First-principles data

[DFT (r2SCAN)] ZnSiAsP (I212121): n(Zn 3d) per atom summed over filled states = 10, mean energy of the filled zinc 3d states measured from the valence band edge = -6.88 eV, n(Si 3p) per atom summed over filled states = 2.4, n(As 4s) per atom summed over filled states = 1.6, mean energy of the filled arsenic 4s states measured from the valence band edge = -10.93 eV, n(As 4p) per atom summed over filled states = 4.0
[r2SCAN with HSE06 band edges] YAlO3 (Pnma), interstitial Al (remark: further charges may be stable): (3+/2+) defect level above the top of the valence band = 4.70 eV, (3+/2+) defect level below the bottom of the conduction band = 2.66 eV, (2+/+) defect level above the top of the valence band = 4.89 eV, (2+/+) defect level below the bottom of the conduction band = 2.47 eV
[the RPA on formation and cohesion (on r2SCAN's orbitals)] TiScGe4 (Amm2, No. 38): atomisation energy per atom within the random phase approximation (RPA) = 4.46 eV atom⁻¹
[DFT (r2SCAN)] Al2IrBa (Cmcm, No. 63): ω_p (E ∥ a) = 4.2 eV, plasma frequency along the b axis = 1.9 eV, plasma frequency ω_p along c = 4.3 eV
[r2SCAN+rVV10] Y5AsSe5 (C2/m, No. 12): calculated band gap E_g = 0.00 eV
[r2SCAN+rVV10] C19H16N2O4 (P1, No. 1): calculated minimum direct band gap = 2.23 eV
[DFT (r2SCAN)] NiNbB (Cmcm, No. 63): average QTAIM charge of Nb = 1.37 e, average QTAIM charge of Ni = -0.44 e, average QTAIM charge of B = -0.93 e
[hybrid DFT (HSE06)] Ge3P4 (Pnma, No. 62): calculated minimum direct band gap = 1.20 eV, ρ_calc = 2.98 g/cm³
[hybrid DFT (HSE06)] TlMnAs3S6 (P31c), (10-10) surface, ending in half a plane of S over S, As, Tl, As, S, 2 S, As, S, 2 Mn, S, As, 2 S, S, As, Tl, As, S, 2 S and S, from the bulk band edges: surface ionisation energy = 5.98 eV
[DFT (r2SCAN)] Zr3CP (Cmcm, No. 63): shortest Zr–C bond length = 2.29 Å, shortest Zr–P bond length = 2.65 Å
[r2SCAN+U] Co2CuF9 (C2, No. 5): formation energy from the elements = -1.96 eV atom⁻¹
[HSE12s] paramontroseite VO2, biaxial ε_∥ = +2.4%, (010) plane (remark: doubtful): calculated band gap E_g = 1.90 eV; vs expt.: unstrained VO2 (phase not stated): band gap 0.67 eV (semiconducting state, below transition)